Simulation summary

CoNiIn12 (I4/mmm) was studied in BEEF-vdW (remark: doubtful: it includes the strain energy of another functional's geometry), where its NiIn₆–CoIn₆ mixing energy (P4/mmm endmembers as reference) equals 0.374 meV atom⁻¹.